{"compound": "cubic F6 Gd1 V1", "space_group": "Fm-3m, No. 225", "method": "r2SCAN+U", "cell volume [Å³]": 575.0, "number of atoms in the cell": 32}
{"compound": "tetragonal As2 Ga3 In1 Sb2", "space_group": "P-4m2, No. 115", "method": "PET-OMat-S (machine-learned potential)", "cell volume V [Å³]": 226.7, "number of formula units Z": 1}
{"compound": "trigonal Cd1 S3 Zn2", "space_group": "P3m1, No. 156", "method": "PET-OMAD-S (machine-learned potential)", "volume of the conventional unit cell (6 atoms) [Å³]": 125.8}
{"compound": "rhombohedral Bi1 F6 Li1", "space_group": "R-3, No. 148", "method": "r²SCAN", "cell volume V (hexagonal axes, Z = 3) [Å³]": 317.3}
{"compound": "monoclinic Cd2 Cl2 Hg1 O2", "space_group": "C2/m, No. 12", "method": "r²SCAN", "unit cell volume (14 atoms) [Å³]": 276.6}
{"compound": "tetragonal Li1 Si1", "space_group": "P4/mmm, No. 123", "method": "r²SCAN", "volume of the conventional unit cell (Z = 1) [Å³]": 27.40}
{"compound": "wurtzite BAs", "space_group": "P63mc", "method": "r²SCAN", "unit cell volume (4 atoms) [Å³]": 54.68}
{"compound": "Li3Zn2", "space_group": "R-3m", "method": "r²SCAN", "unit cell volume (hexagonal axes, Z = 3) [Å³]": 223.9}